Computed values

Mg₅IrPd₄ (space group P4/mmm, No. 123)
functional: DFT (r2SCAN)
volume of the conventional unit cell: 154.6 Å³
number of formula units Z: 1
volume per atom: 15.46 Å³

As₂I₄ (space group P1̄, No. 2)
functional: r2SCAN+D4
volume of the conventional unit cell: 236.2 Å³
number of atoms in the cell: 6

Ni₃Te₂ (space group Cmcm, No. 63)
functional: DFT (r2SCAN)
volume of the conventional unit cell (Z = 4): 326.9 Å³
volume per atom: 16.35 Å³

spinel MnCr₂S₄ (space group Fd3̄m, No. 227)
functional: RPBE
volume of the conventional unit cell: 1061 Å³
number of atoms in the cell: 56
volume per atom: 18.94 Å³